Sc₂RhPd (space group Fm3̄m, #225) | GGA-PBEsol | total magnetization 0.00 μB per formula unit
TiAg (space group Pmma, #51) | r²SCAN (remark: another spin order may be lower) | net magnetic moment 1.30 μB/formula unit
Pd₁₃Be₁₁Ga₂ (space group Cmmm, #65) | r²SCAN | total spin moment per formula unit 0.00 μB
SrMn(CO₃)₂ (space group P2₁, #4) | r²SCAN+U | total magnetic moment 0.00 μB per formula unit
Pd8InB (space group R-3) | r²SCAN | total magnetic moment 0.00 μB per formula unit
SrGe₄ (space group R3̄m, #166) | r²SCAN+rVV10 | total spin moment 0.00 μB/formula unit
Sr₂RuZnO₆ (space group I4/m, #87) | GGA-PBEsol | total spin moment per formula unit 2.00 μB
IrPtSn₂ (space group P3̄m1, #164) | GGA-PBE | magnetic moment 0.00 μB per formula unit
Sr₂ZrSnSi₂O₁₀ (space group P2₁/c, #14) | HSE | total spin moment per formula unit 0.00 μB
ZrMnP (space group P6̄2m, #189) | GGA-PBE | magnetic moment per formula unit 0.3 μB
Cs₃LaBi₂Se₆ (space group C2/m, #12) | r²SCAN+rVV10 | total spin moment 0.00 μB per formula unit
YNbN₂I₂ (space group C2/m, #12) | r²SCAN+rVV10 | total magnetization per formula unit 0.00 μ_B
VMoTe₄ (space group Cm, #8) | r²SCAN+rVV10 | total spin moment 0.00 μB/formula unit
C₂NF₃ (space group P2₁/c, #14) | HSE06+D3 | total magnetization per formula unit 0.00 μ_B
Pt2TeCl6 (space group P-1) | r²SCAN+D4 | total magnetic moment 0.00 μB/formula unit
BaNi₂Si₂O₇ (space group I4/mmm, #139) | AM05 (remark: not the ground state) | total spin moment 3.96 μB per formula unit
HgZn₂Be₃Te₆ (space group Pmc2₁, #26) | r²SCAN | total magnetic moment per formula unit 0.00 μB
RbRhPb₃ (space group P6₃/mmc, #194) | r²SCAN+rVV10 | net magnetic moment 0.00 μB/formula unit
AlZr₂Se₆ (space group P1̄, #2) | r²SCAN+rVV10 | total spin moment 0.00 μB/formula unit
ScAsSe (space group P4/nmm, #129) | GGA-PBEsol | total magnetic moment per formula unit 0.00 μB
monoclinic Li2SnO3 (space group C2/c) | HSE | magnetic moment 0.00 μB/formula unit
RbFe₃F₁₀ (space group I4̄2m, #121) | r²SCAN | magnetic moment 0.00 μB/formula unit
HfNiGa (space group P6̄2m, #189) | GGA-PBE | magnetic moment per formula unit 0.00 μB
SrAl₂H₂ (space group P3̄m1, #164) | GGA-PBEsol | magnetic moment per formula unit 0.00 μB
ScNbFeB₂ (space group Cmmm, #65) | r²SCAN | magnetic moment per formula unit 0.00 μB
K₄Y₃PaTe₈ (space group R3̄m, #166) | r²SCAN+rVV10 | total magnetization per formula unit 0.00 μ_B
Mn₃RhAl₄ (space group P4/mmm, #123) | r²SCAN (remark: the magnetic order is undecided) | total magnetic moment 2.54 μB per formula unit
YIn₄N₅ (space group P2₁, #4) | r²SCAN | total magnetization per formula unit 0.00 μ_B
half-Heusler MgNiSb (space group F-43m) | r²SCAN+rVV10 | magnetic moment 0.00 μB/formula unit
Cu3ZrO4 (space group P1) | r²SCAN | magnetic moment 0.00 μB/formula unit
CoNi₃Si₈ (space group Pm3̄m, #221) | r²SCAN | total spin moment 0.00 μB per formula unit
CaMnGe (space group P4/nmm, #129) | r²SCAN | magnetic moment 0.00 μB per formula unit